Computed values

orthorhombic ordered Al₀.₅Ga₀.₅P₀.₂₅As₀.₅Sb₀.₂₅ (Amm2, No. 38), 1 + 1 superlattice by PBE → average bond length from Al to its 4 closest atoms 2.514 Å
In2AlGaP2As2 (P1), 2 + 2 superlattice by PBE → average bond length from Al to its 4 closest atoms 2.475 Å